With DFT-PBEsol, we obtain for Y2Sc2AlN5 in R3m (remark: without LO-TO splitting) a highest phonon wavenumber at q = 0 (without LO–TO splitting) of 639 cm-1. Calculations on CaMnSnO₄ in Imma, No. 74 with r²SCAN+U (remark: without LO-TO splitting) yield a highest phonon wavenumber at q = 0 (without LO–TO splitting) of 632 cm-1. Calculations on CaMo6S8 in R-3 with DFT (r2SCAN) (remark: without LO-TO splitting) yield a highest phonon wavenumber at q = 0 (without LO–TO splitting) of 437 cm-1. Calculations on Pt₃Ni₃Zn₂ in Pmmm, No. 47 with DFT-PBEsol (remark: without LO-TO splitting) yield a highest phonon wavenumber at q = 0 (without LO–TO splitting) of 242 cm-1. With PET-OMat-S (machine-learned potential), we obtain for MnFe₂Zn₃ in Cmmm, No. 65 (remark: without LO-TO splitting) a highest phonon wavenumber at q = 0 (without LO–TO splitting) of 256 cm-1. Calculations on Ag₆In in C2/m, No. 12 (same cell size and shape as Ag₆Al) with MACE-MPA-0 (machine-learned potential) (remark: without LO-TO splitting) yield a highest phonon wavenumber at q = 0 (without LO–TO splitting) of 152 cm-1. Calculations on MgCdTe2 in I-42d with DFT-PBEsol (remark: without LO-TO splitting) yield a highest phonon wavenumber at q = 0 (without LO–TO splitting) of 256 cm-1. Calculations on α-B (-1.2% biaxial strain parallel to (0001)) with DFT (r2SCAN) (remark: without LO-TO splitting) yield a highest phonon wavenumber at q = 0 (without LO–TO splitting) of 1206 cm-1. With SevenNet-l3i5 (machine-learned potential), we obtain for ordered MnHgS₀.₅Te₁.₅ in R3m, No. 160 (remark: not the ground state; without LO-TO splitting) a highest phonon wavenumber at q = 0 (without LO–TO splitting) of 293 cm-1. Calculations on Nb2TeO8 in C2/m with DFT (r2SCAN) (remark: without LO-TO splitting) yield a highest phonon wavenumber at q = 0 (without LO–TO splitting) of 941 cm-1. Calculations on CsLiCdS₂ in I4̄m2, No. 119 with PET-OMat-S (machine-learned potential) (remark: without LO-TO splitting) yield a highest phonon wavenumber at q = 0 (without LO–TO splitting) of 302 cm-1. Calculations on AgCu₂I₄ in P4̄2m, No. 111 (+2.4% biaxial strain parallel to (001)) with PET-MAD-S 1.6 (machine-learned potential) (remark: without LO-TO splitting) yield a highest phonon wavenumber at q = 0 (without LO–TO splitting) of 157 cm-1.